ordered Cd0.5Zn0.5S (#160) was studied in DFT-PBE, where its cell volume (hexagonal axes) equals 276.6 Å³ and its number of atoms in the cell equals 12.
Within DFT (r2SCAN), ordered SrMg2Ga1.5Al0.5 (#115) is found to have a unit-cell volume of 244.7 Å³ and a number of atoms in the cell of 10.
Within rev-vdW-DF2, rocksalt SrO (#225) is found to have a volume of the unit cell of 140.2 Å³, a number of formula units Z of 4 and a volume per atom of 17.53 Å³.
Within r²SCAN+D3(BJ), AuFeIBr3 (#1) is found to have a unit-cell volume of 192.0 Å³ and a number of formula units Z of 1.